Computed values

Li2CaTe2 (P-3m1) by r2SCAN -> density 3.84 g/cm³, energy above competing phases 1 meV/atom, cohesive energy 3.44 eV/atom